DFT-PBEsol predicts that Cu$_{2}$MgCl$_{4}$ (P$\bar{4}$2m) has a volume of the unit cell of 150.5 Å³, a number of atoms in the cell of 7 and a volume per atom of 21.49 Å³.
r²SCAN+rVV10 predicts that UMoO6 (P-1) has a unit cell volume of 461.4 Å³, a number of formula units Z of 4 and a volume per atom of 14.42 Å³.
DFT-r2SCAN gives Ir$_{3}$TaO$_{8}$ (Immm) a cell volume V of 264.0 Å³ and a number of formula units Z of 2.
PET-MAD-S 1.6 (machine-learned potential) gives SrCaMg$_{4}$ (P6$_{3}$mc) a volume of the unit cell of 364.2 Å³, a number of formula units Z of 2 and a volume per atom of 30.35 Å³.